Computed values

Task: estimate the HSE12 result for GeMnSr in P4/nmm (remark: other calculations of this phase find no net moment).
Answer: net magnetic moment 4.04 μB per formula unit

Q: What does LDA+U give for FeO₄Ta in P2/c (remark: other calculations of this phase find no net moment)?
A: The net magnetic moment is 5.00 μB per formula unit.

Task: estimate the r²SCAN result for AuNa₃O in Pm3̄m.
Answer: net magnetic moment 0.00 μB per formula unit

Q: What does r²SCAN+rVV10 give for BiBr₄La₃O₄ in Pmm2?
A: The net magnetic moment is 0.00 μB per formula unit.

Q: What does GGA-PBEsol give for Co₃Fe in Pmmn (remark: doubtful: the run may have ended in a false, metastable or unconverged electronic or spin state; another spin order may be lower)?
A: The net magnetic moment is 3.85 μB per formula unit.

Task: estimate the r²SCAN+rVV10 result for O₃VZn in P1̄.
Answer: net magnetic moment 1.0 μB per formula unit

Q: What does r²SCAN+rVV10 give for RbInTe in P63mc?
A: The net magnetic moment is 0.00 μB per formula unit.

Task: estimate the r²SCAN result for KMgAsO4 in P21.
Answer: net magnetic moment 0.00 μB per formula unit

Q: What does r²SCAN+rVV10 give for NiTe in F-43m?
A: The net magnetic moment is 0.00 μB per formula unit.

Task: estimate the r²SCAN result for zircon-type O₄PSc.
Answer: net magnetic moment 0.00 μB per formula unit

Task: estimate the r²SCAN result for Al₂BBe₈FO₁₄Si in R3m.
Answer: net magnetic moment 0.00 μB per formula unit

Q: What does GGA-PBE give for Co₁₂Fe₅Y₂ in R3̄m?
A: The net magnetic moment is 29.35 μB per formula unit.

Q: What does rev-vdW-DF2 give for MnBi2AlO6 in R3 (remark: another spin order may be lower)?
A: The net magnetic moment is 4.0 μB per formula unit.

Task: estimate the r²SCAN result for B₂CoRe₆ in Pbcn.
Answer: net magnetic moment 0.00 μB per formula unit

Task: estimate the r²SCAN result for Ga₅KTe₈ in P2.
Answer: net magnetic moment 0.00 μB per formula unit

Task: estimate the r²SCAN result for Bi₂CaPb₂Sb₂ in R3̄m.
Answer: net magnetic moment 0.00 μB per formula unit

Task: estimate the r²SCAN+rVV10 result for Al₂Ca₃Ge₂O₁₂Sr in Pm (remark: the magnetic order is undecided).
Answer: net magnetic moment 1.82 μB per formula unit

Task: estimate the OFR2 result for CsCl-type MnZn.
Answer: net magnetic moment 0.00 μB per formula unit

Task: estimate the r²SCAN result for BaGaZn in P6/mmm.
Answer: net magnetic moment 0.00 μB per formula unit

Task: estimate the GGA-PBEsol result for Au₂Hg₂Ra₅Th in P4/mmm.
Answer: net magnetic moment 0.00 μB per formula unit

Task: estimate the r²SCAN+rVV10 result for Ag₂In₂S₄Ti in P4₂/mcm.
Answer: net magnetic moment 0.00 μB per formula unit

Task: estimate the r²SCAN+rVV10 result for HfS₃Sr in C2/m.
Answer: net magnetic moment 0.00 μB per formula unit

Task: estimate the r²SCAN result for ZrNbFe4 in P-3m1.
Answer: net magnetic moment 8.11 μB per formula unit

Task: estimate the r²SCAN result for CsCo3O6 in C2/m.
Answer: net magnetic moment 0.00 μB per formula unit

Q: What does r²SCAN give for CsSc4Fe2Te2 in P4/mmm (remark: the magnetic order is undecided)?
A: The net magnetic moment is 1.14 μB per formula unit.

Q: What does HSE give for AgCu₃O₃₂Rh₄S₈ in C2/m?
A: The net magnetic moment is 0.00 μB per formula unit.

Task: estimate the optPBE-vdW result for Co₃Sc₂Zr in P4/mmm (remark: another spin order may be lower).
Answer: net magnetic moment 1.29 μB per formula unit

Task: estimate the BEEF-vdW result for KNaAu4 in F-43m.
Answer: net magnetic moment 0.00 μB per formula unit

Q: What does r²SCAN+rVV10 give for Ge₂O₇Tl₂ in Fd3̄m?
A: The net magnetic moment is 0.00 μB per formula unit.

Task: estimate the GGA-PBE result for BrC₂Gd₂Mn in Amm2.
Answer: net magnetic moment 0.00 μB per formula unit

Task: estimate the HSE result for normal spinel CoGa₂O₄ (remark: not the ground state).
Answer: net magnetic moment 3.00 μB per formula unit

Q: What does GGA-PBEsol give for Al₆Co₇ in I4/mmm (remark: the magnetic order is undecided)?
A: The net magnetic moment is 0.00 μB per formula unit.